[r²SCAN] Ca2LaNi4Al2 (C2/m): bulk elastic modulus = 70 GPa
[SevenNet-l3i5 (machine-learned potential)] ScTiAu₂ (Pmm2), 3 + 3 superlattice: bulk elastic modulus = 112 GPa
[PET-OMat-S (machine-learned potential)] Cs₂SeS₂ (Cmc2₁): bulk elastic modulus = 11 GPa
[r²SCAN] PdSi2P3 (Imm2): bulk elastic modulus = 109 GPa
[r²SCAN] RbBa2AgHg2Se2S2F2 (C2/m): bulk elastic modulus = 31 GPa
[r²SCAN] MgZn₂O₃ (P3̄m1): bulk elastic modulus = 184 GPa
[r²SCAN] BaMgCuAs₂ (I4̄m2): bulk elastic modulus = 52 GPa
[r²SCAN] Y₂CuZn₇ (P4̄m2): bulk elastic modulus = 88 GPa
[PBEsol] Y₂MnO₅ (C2/m): bulk elastic modulus = 150 GPa
[r²SCAN+rVV10] palladium selenate (C2/c): bulk elastic modulus = 29 GPa
[r²SCAN] Ti₃SiC (Pnma): bulk elastic modulus = 169 GPa
[r²SCAN+U] CaCrF₅ (C2/c): bulk elastic modulus = 81 GPa
[r²SCAN+rVV10] Ca₄Sb₂N (I4/mmm): bulk elastic modulus = 52 GPa
[r²SCAN+rVV10] Sb₂O₂BrF (P1̄): bulk elastic modulus = 22 GPa
[r²SCAN] MgCuAgGa (F4̄3m): bulk elastic modulus = 93 GPa
[r²SCAN] BaB₅O₇F₃ (Cmc2₁): bulk elastic modulus = 32 GPa